Computed values

compound  space group  case  functional  remark  result  experiment
CuF<sub>5</sub>Ga  Immm, no. 71  -  r²SCAN  -  density 4.42 g/cm³  -
calomel (mercury(I) chloride)  -  -  r²SCAN  -  density 6.94 g/cm³; cohesive energy 1.59 eV/atom  density = 7.16 g/cm³ (tetragonal, 298 K), cohesive energy = 631.21 kJ/mol for Hg2Cl2 (enthalpy of atomisation at 298 K)
amorphous aluminum hafnium silicon oxynitride (Al<sub>0.76</sub>Hf<sub>0.17</sub>Si<sub>0.07</sub>O<sub>1.433</sub>N<sub>0.125</sub>)  -  -  r2SCAN+rVV10  a learned potential made the glass  density 4.56 g/cm³  -
HfKS<sub>2</sub>  R-3m, no. 166  -  r²SCAN  -  density 5.344 g/cm³; mean distance to the nearest neighbour 2.714 Å; lattice constant a 3.700 Å; lattice constant c 22.14 Å; mean distance from the Hf site to its 6 nearest neighbours 2.590 Å  -
HfMnGe  P-62m  -  r²SCAN  -  density 10.23 g/cm³; energy above competing phases -129 meV/atom; cohesive energy 5.12 eV/atom; states at Fermi level 0.39 per eV per atom  -
Sr2IrO4  Pbam  -  r²SCAN  -  density 7.26 g/cm³; cohesive energy 5.28 eV/atom; states at Fermi level 0.239 per eV per atom  -
F<sub>6</sub>NaZn<sub>2</sub>  P-31m, no. 162  -  r²SCAN  -  density 3.90 g/cm³; energy above competing phases 23 meV/atom; cohesive energy 3.42 eV/atom  -
a-Se<sub>0.67</sub>As<sub>0.17</sub>Ge<sub>0.16</sub>  -  -  r2SCAN+rVV10  a learned potential made the glass  density 4.25 g/cm³  -
a-Se<sub>0.42</sub>Ge<sub>0.34</sub>Te<sub>0.24</sub>  -  -  r2SCAN+rVV10  a learned potential made the glass  density 4.65 g/cm³  -
ordered BaAu<sub>2</sub>Sn<sub>1.5</sub>Ge<sub>0.5</sub>  P-4m2, no. 115  -  r²SCAN  -  density 9.69 g/cm³  -
NiCu2Zn3  P4/mmm  -  r²SCAN  -  density 8.69 g/cm³  -
La<sub>2</sub>Ni<sub>3</sub>P<sub>4</sub>Zn  P-4m2, no. 115  -  r²SCAN  -  density 6.67 g/cm³  -
amorphous zirconium aluminum silicon hafnium oxynitride (Zr<sub>0.52</sub>Al<sub>0.24</sub>Si<sub>0.19</sub>Hf<sub>0.05</sub>O<sub>1.02</sub>N<sub>0.574</sub>)  -  -  r2SCAN+rVV10  a learned potential made the glass  density 4.90 g/cm³  -
InMo<sub>2</sub>Ti  I4/mmm, no. 139  -  r²SCAN  -  density 8.15 g/cm³; energy above competing phases 60 meV/atom; cohesive energy 4.71 eV/atom; states at Fermi level 0.53 per eV per atom  -
Cu<sub>0.25</sub>Ni<sub>0.75</sub>O  Fm-3m, no. 225  disordered solid solution  r2SCAN+U  -  density 6.82 g/cm³; volume above Vegard's law 0.6 %  -
B<sub>2</sub>IrV<sub>2</sub>  Pnnm, no. 58  -  r²SCAN  -  density 10.36 g/cm³; energy above competing phases 48 meV/atom; cohesive energy 6.50 eV/atom; states at Fermi level 0.50 per eV per atom  -